{"compound": "hexagonal LaCl3", "space_group": "P63/m", "method": "PET-OMAD-S (machine-learned potential)", "cell volume V (Z = 2) [Å³]": 218.5}
{"compound": "K2SrSb2O7", "space_group": "I4/mmm, #139", "method": "optB88-vdW", "cell volume V (Z = 2) [Å³]": 358.6}
{"compound": "CoGaSb2", "space_group": "Pm, #6", "method": "r²SCAN+rVV10", "cell volume V [Å³]": 726.7, "number of formula units Z": 8, "volume per atom [Å³]": 22.71}
{"compound": "Ba2CrO3F", "space_group": "P4/nmm, #129", "method": "HSE06", "cell volume V (Z = 2) [Å³]": 217.7, "volume per atom [Å³]": 15.55}